r²SCAN run on Cu2WO4 in R-3 finished: net magnetic moment = 0.00 μB per formula unit
r²SCAN run on Ba3Ru2O9 in R-3c finished: net magnetic moment = 4.00 μB per formula unit
PBE run on Heusler MnNi2Ge in Fm-3m finished: net magnetic moment = 3.91 μB per formula unit
r²SCAN run on FeAsTe in P21/c finished: net magnetic moment = 0.00 μB per formula unit
r²SCAN run on UPt8 in I4/mmm finished: net magnetic moment = 0.00 μB per formula unit
r2SCAN+U+rVV10 run on Mn2ZrF8·6H2O in C2/c finished: net magnetic moment = 0.00 μB per formula unit
r2SCAN+rVV10 run on MnSc2HfSe6 in R-3 finished: net magnetic moment = 0.00 μB per formula unit
r²SCAN run on LaMnPd6 in Fm-3m finished: net magnetic moment = 0.00 μB per formula unit
r2SCAN+rVV10 run on LiBePO4 in P6422 finished: net magnetic moment = 0.00 μB per formula unit
r2SCAN+rVV10 run on cotunnite-type CaH2 in Pnma finished: net magnetic moment = 0.00 μB per formula unit
r²SCAN run on SrCa3Mn4O12 in Pm (remark: other calculations of this phase find no net moment) finished: net magnetic moment = 12.0 μB per formula unit
r2SCAN+rVV10 run on Zr2Te3F2 in P-1 finished: net magnetic moment = 0.00 μB per formula unit
PBE+U run on Na2MgCoF6 in P4/mmm finished: net magnetic moment = 0.00 μB per formula unit
r2SCAN+U run on CsMn2V2O7Cl in Pma2 finished: net magnetic moment = 0.00 μB per formula unit
HISS run on VCu4 in C2/m (remark: not the ground state) finished: net magnetic moment = 0.00 μB per formula unit
r2SCAN+D4 run on Pt6SbAsTe2 in R3m finished: net magnetic moment = 0.00 μB per formula unit
PBEsol run on NiCuAl2 in P4/mmm finished: net magnetic moment = 0.00 μB per formula unit
r²SCAN run on K3BiPa2O9 in Cmmm finished: net magnetic moment = 0.00 μB per formula unit
r²SCAN run on Ba2SrFeN3 in P-1 finished: net magnetic moment = 0.00 μB per formula unit
r²SCAN run on Ag2Cu2F7 in C2/m finished: net magnetic moment = 0.00 μB per formula unit
r²SCAN run on Ti2SnO6 in C2/c finished: net magnetic moment = 0.00 μB per formula unit
PBEsol run on MgW6O12 in R3 finished: net magnetic moment = 0.00 μB per formula unit
r2SCAN+rVV10 run on cotunnite-type BaF2 finished: net magnetic moment = 0.00 μB per formula unit
HSE06 run on ZnHf(BO3)2 in R-3 finished: net magnetic moment = 0.00 μB per formula unit
r2SCAN+rVV10 run on LiPd(IO3)4 in P-1 finished: net magnetic moment = 0.00 μB per formula unit
r2SCAN+rVV10 run on HoMo6Se6S2 in R-3 (remark: 4f moments left out) finished: net magnetic moment = 0.00 μB per formula unit
r²SCAN run on Sc2CoRh in P4/mmm finished: net magnetic moment = 0.3 μB per formula unit
r²SCAN run on Al2Se3 in Imm2 finished: net magnetic moment = 0.00 μB per formula unit
r²SCAN run on SrVO3(OH) in P1 finished: net magnetic moment = 0.00 μB per formula unit
r²SCAN run on Mo26Sb in R-3m finished: net magnetic moment = 0.00 μB per formula unit
rev-vdW-DF2 run on SnMgTiTe4 in R3m finished: net magnetic moment = 0.36 μB per formula unit
r²SCAN run on MgTaN2 in P63/mmc (remark: the magnetic order is undecided) finished: net magnetic moment = 0.7 μB per formula unit